Calculated properties

| formula | space group | method | formation energy [eV/atom] |
|---|---|---|---|
| DyMn<sub>12</sub> | No. 119 | DFT (r2SCAN) | -0.03 |